With PBEsol+DMFT, we obtain for MnFeGa in I4mm an electronic heat capacity coefficient γ of 10.818 mJ/(mol K²).
Calculations on Ga2BiSb in P-4m2 with r2SCAN+rVV10 yield an energy above hull of 8 meV/atom, a cohesive energy of 2.95 eV/atom, a states at Fermi level of 0.008 per eV per atom, an unenhanced Sommerfeld coefficient of 0.08 mJ/(mol K²), a density of 6.52 g/cm³ and a formation energy with spin-orbit coupling of -0.078 eV/atom.
With DFT (r2SCAN), we obtain for YCu2Al4 in Pnma an energy above hull of 36 meV/atom, a cohesive energy of 4.15 eV/atom, a states at Fermi level of 0.28 per eV per atom, an unenhanced Sommerfeld coefficient of 4.55 mJ/(mol K²) and a density of 4.71 g/cm³.
Calculations on ScZrNi in Cm with DFT (r2SCAN) yield an energy above hull of 70 meV/atom, a cohesive energy of 5.08 eV/atom, a states at Fermi level of 0.78 per eV per atom, an unenhanced Sommerfeld coefficient of 5.49 mJ/(mol K²) and a density of 5.67 g/cm³.